* SrCu<sub>2</sub>S<sub>2</sub> (strontium copper sulfide) (P-3m1, #164): derived from r2SCAN and from AFQMC on cohesion (with the RPA's size correction) volumetric cohesive energy from auxiliary-field quantum Monte Carlo 0.2185 eV/Å³